Computed values

1. cubic V4WZr (F-43m): r²SCAN+rVV10 (remark: doubtful: the average over energy may be far from the value at the Fermi level itself, and can even change the other way) density of states within about 0.2 eV of the Fermi energy 1.440 states/eV per atom
2. cubic Ge2Rh (Fm-3m), on the lattice of RhSn2: HSE06 density of states within about 0.2 eV of the Fermi energy 0.395 states/eV per atom, Fermi velocity averaged over the Fermi surface 8.126 10⁵ m/s
3. rhombohedral zirconium monoarsenide (R3m): r2SCAN density of states within about 0.2 eV of the Fermi energy 0.251 states/eV per atom, Fermi velocity averaged over the Fermi surface 3.281 10⁵ m/s, free-carrier plasma energy averaged over all directions 1.710 eV, ab-plane unscreened plasma frequency 1.853 eV, Drude plasma frequency for light polarized along c 1.381 eV, orientation-averaged ρλ product 55.17 10⁻¹⁶ Ω m²
4. orthorhombic PbSi3 (Fmm2), on the lattice of SnSi3: LDA density of states within about 0.2 eV of the Fermi energy 0.068 states/eV per atom
5. Ti3Sn (Pm-3m), +2.25% shear strain between [110] and [001]: HISS density of states within about 0.2 eV of the Fermi energy 0.790 states/eV per atom, E_strain 2.658 meV atom⁻¹, stress in shear 2.348 GPa
6. rhombohedral BaGa4Pd2Rh (R-3m), (11-20) surface plane, 4.2 Å film: vdW-DF-cx density of states within about 0.2 eV of the Fermi energy 0.662 states/eV per atom
7. tetragonal Cr2Ge2Sc (I4/mmm), -0.5% biaxial strain in the (001) plane: r2SCAN density of states within about 0.2 eV of the Fermi energy 0.395 states/eV per atom, maximum site-projected spin moment 3.092 Bohr magnetons, E_strain 0.456 meV atom⁻¹, mean in-plane normal stress in the tension-positive convention -0.888 GPa
8. tetragonal Al4RhRu3 (I4/mmm), (100) surface plane, 4.2 Å film: PBEsol density of states within about 0.2 eV of the Fermi energy 1.321 states/eV per atom